DFT (r2SCAN) run on BaSr2Ag3O6 in No. 12 finished: conventional cell volume (24 atoms) = 371.4 Å³, volume per atom = 15.48 Å³
DFT (r2SCAN) run on titanium mononitride (TiN) in No. 194 finished: conventional cell volume = 38.11 Å³, number of atoms in the cell = 4, volume per atom = 9.526 Å³